Computed values

formula & symmetry & case & functional & lattice thermal conductivity along the a axis [W m⁻¹ K⁻¹] & κ_lat (b axis) [W m⁻¹ K⁻¹] & κ_L,c [W m⁻¹ K⁻¹] \\
\hline
BiInTa₂O₈ (bismuth indium tantalum oxide) & No. 2 & for T = 300 K & r2SCAN meta-GGA & 2.3 & 2.2 & 2.1 \\